Calculated properties

At the r2SCAN level, L21 Ni2VAl shows a reflectance at 450 nm of 59 %, a reflectance at 550 nm of 55 %, a reflectance at 633 nm of 46 % and a reflectance at 650 nm of 44 %. According to PBEsol, V_Ni× in cubic Ni3Bi2Se2 (I213, no. 199) (28-atom host supercell, chemical potentials taken from the elemental phases) has a ΔE_f of 0.37 eV.